Calculated properties

crystal & symmetry & system & functional & remark & result \\
\hline
Fr2PdCl5 & P4/mmm & - & HSE06 & - & calculated direct band gap 1.60 eV \\
BaLaPd4Sn2 & P-6m2 & - & r²SCAN & - & volume 24.2 Å3/atom \\
Au1 Co2 Se4 & I4₁/amd & neutral gold vacancy, 28-atom cell, from the pure elements & MS1 & doubtful: it includes the strain energy of another functional's geometry & ΔEf 0.54 eV \\
Ca1 Fe1 N4 Nb2 & Cmcm & - & r²SCAN & - & average QTAIM charge of Ca 1.48 e; average QTAIM charge of Fe 0.92 e; average QTAIM charge of Nb 2.09 e; average QTAIM charge of N -1.65 e \\
Bi1 Ca2 Cr1 O6 & P2₁/m & at 600 K & r²SCAN+U & - & κL along a in a single 100 nm grain 1.6 W/(m·K); lattice thermal conductivity κL of an individual 100 nm crystallite along the b axis 2.0 W/(m·K); intragrain lattice thermal conductivity along c for a grain size of 100 nm 1.8 W/(m·K) \\
H7 Na5 O18 S4 & P1̄ & - & r²SCAN & - & nearest-neighbour H–O distance 0.97 Å; nearest-neighbour S–O distance 1.44 Å; nearest-neighbour Na–O distance 2.24 Å \\
Ca2 Rh1 & I4/mmm & - & r²SCAN+rVV10 & - & D(EF) 0.49 per eV per atom \\
Au2 Cs2 S1 Se1 & Amm2 & - & r²SCAN+rVV10 shifted to the HSE06 gap & - & refractive index along the a axis at 589 nm 2.46; refractive index for 589 nm light polarised parallel to the b-axis 2.03; refractive index at 589 nm for light polarized along c 2.33 \\
sodium heptafluoroniobate(V) & C2/c & (001) facet & r²SCAN & - & valence band maximum below the vacuum level 9.42 eV \\
Ba2SrS3 & P-3m1 & at 300 K & r²SCAN+rVV10 & - & force from third-order IFCs as % of that from second-order IFCs at classical thermal displacements 18; percentage of the inverse lifetime of heat-carrying phonons due to four-phonon collisions 6; coherences' conductivity κC as a percentage of total lattice thermal conductivity 2 \\
Ir1 Mg1 O4 & P2₁/c & - & r²SCAN & - & ħω_p 0.82 eV; root mean square (RMS) electron velocity on the Fermi surface 1.83 ×10⁵ m/s; λ × ρ0 156 ×10⁻¹⁶ Ω m²; minimum plasma frequency 0.25 eV; largest principal plasma frequency 1.10 eV; ρλ along the most favorable axis 90.1 ×10⁻¹⁶ Ω m² \\
Cl1 F2 In3 & R3 & - & HSE06 & - & calculated direct band gap 2.35 eV; calculated fundamental gap including spin–orbit effects 2.11 eV \\